Calculated properties

PrNi₅ (space group P6/mmm) by revTPSS (remark: 4f moments left out) → Ni spin magnetic moment ms 0.40 Bohr magnetons